Calculated properties

Task: estimate the r2SCAN+SOC result for a Ga substitutional on Ge in GeO₄Ti (Cmmm) (1/4 substitution).
Answer: substitution energy 1.22 eV